Simulation summary

Nb3Pt2 in I4/mmm by HSE => density of states within about 0.2 eV of the Fermi energy 0.595 states/eV per atom
MoTl<sub>2</sub>Br<sub>4</sub>Cl<sub>2</sub> in C2/m, No. 12 by HSE => magnitude of the largest Mo magnetic moment within atomic spheres 1.38 Bohr magnetons
intermetallic BaPdAgIn in R3m, No. 160 by WC => ΔE<sub>f</sub> -0.46 eV/atom
ZrSb(PO4)3 in R3c by r²SCAN => calculated minimum direct band gap with spin-orbit coupling 3.28 eV
copper scandium gallium oxide Cu<sub>2</sub>ScGaO<sub>4</sub> in P-3m1, No. 164 by r2SCAN + SOC (remark: The undoped crystal's own electrons and holes change the coefficient by 10 μV/K or more up to 10¹⁸ per cm³ at 900 K, and the second set's often at heavier doping and lower temperature too. Those values hang on the gap, and on giving electrons and holes the same relaxation time. r2SCAN usually makes a gap too narrow. HSE06 gives these bands a gap of 2.50 eV) => intrinsic thermopower at 900 K -443 uV/K
LiClO2 in P42/ncm by r2SCAN+rVV10 => convex hull distance ΔE<sub>hull</sub> 251 meV atom⁻¹, cohesive energy 3.00 eV/atom, mass density 2.26 g cm⁻³
intermetallic Sc<sub>3</sub>PdAuIn<sub>3</sub> in P-6, No. 174 by r²SCAN => ρ × λ (worst axis) 24.3 ×10⁻¹⁶ Ω m²
lithium barium scandium chloride LiBaScCl<sub>6</sub> in P-31c, No. 163 by r2SCAN+rVV10 => main component V<sub>zz</sub> of the EFG tensor at Cl 4.88 ×10²¹ V/m², EFG asymmetry parameter η at the Cl site 0.47, absolute value of eQV_zz/h at the chlorine nucleus 9.64 MHz, highest Cl NQR frequency 5.00 MHz
C<sub>32</sub>H<sub>22</sub>Cd<sub>2</sub>N<sub>6</sub>O<sub>14</sub> in P-1, No. 2 by r2SCAN+rVV10 shifted to the HSE06 gap => static refractive index n(0) 1.74, high-frequency dielectric constant 3.03, RI at 589 nm 1.78, birefringence in the long-wavelength limit 0.257, optical birefringence at 589 nm 0.289, constringence 23
CS14 in R-3m, at 1.5 GPa by r2SCAN0 => calculated lowest direct bandgap 4.307 eV
ZrSiC2 in P63mc by MS-PBEl => hole effective mass (harmonic mean over directions) 0.277 m_e
cerium cadmium manganese oxide CeCd<sub>2</sub>MnO<sub>6</sub> in P2<sub>1</sub>/c, No. 14 by HSE => calculated band gap E<sub>g</sub> 3.32 eV
barium zinc arsenide Ba<sub>3</sub>Zn<sub>2</sub>As<sub>4</sub> in C2/m, No. 12 by r2SCAN+rVV10 => net magnetic moment μ 0.00 μB/atom
CuMn<sub>2</sub>Ti<sub>3</sub>P<sub>6</sub>O<sub>24</sub> in P1, No. 1 by r2SCAN+U => average electron effective mass 24.00 m_e
LiNaGeF<sub>6</sub> in P312, No. 149 by r2SCAN+D3(BJ)-ATM => ε(0) 4.7
CuPt-ordered In<sub>2</sub>AsSb, at a pressure of 2 GPa by MACE-MPA-0 (machine-learned potential) => average volume per atom 31.6 Å³ per atom
La<sub>2</sub>Te<sub>4</sub>SeS in Amm2, No. 38, at 600 kelvin by r2SCAN+rVV10 => median heat-carrier speed in the most thermally conductive direction 1.6 km s⁻¹, median lifetime of heat-carrying phonons along the direction of highest thermal conductivity 2.6 ps
Zr<sub>3</sub>HfC<sub>3</sub>N in R3m, No. 160 by r²SCAN => incompressibility 241 GPa
Nb<sub>5</sub>Ge<sub>2</sub>Sb in I4/mcm, No. 140 by r²SCAN => reflectivity at 450 nm 47 %, reflectivity at 550 nm 50 %, reflectivity at 633 nm 52 %, reflectivity at 650 nm 52 %
Mn<sub>2</sub>MgNAs in Cmcm, No. 63 by HSE (remark: doubtful: a missing or small moment may come from starting with too little spin, or none) => calculated band gap E<sub>g</sub> 0.00 eV
Cd<sub>4</sub>TeSe<sub>2</sub>S in I-42m, No. 121 by r²SCAN (remark: signs depend on the cell's orientation) => nonlinear optical coefficient d<sub>14</sub> -34.2 pm/V
Ba2CuAuO4 in P4/mmm by r²SCAN => lowest zone-centre optic mode frequency (negative when imaginary) 72.02 cm⁻¹
α-quartz SiO<sub>2</sub> in P3<sub>2</sub>21, No. 154, oxygen–silicon divacancy by HSE (remark: v_O–v_Si(-4) may not be converged; v_Si(-4) may not be converged) => binding energy of the complex (Fermi level at the conduction band minimum, isolated defects minus complex) 0.97 eV
yttrium indium titanium sulfide Y<sub>3</sub>In<sub>3</sub>TiS<sub>8</sub> in R-3m, No. 166 by HSE06 + SOC => S<sub>undoped</sub>(300 K) with DOS scattering 379 uV/K, S<sub>undoped</sub>(600 K) with DOS scattering 261 uV/K, S<sub>undoped</sub>(900 K) with DOS scattering 212 uV/K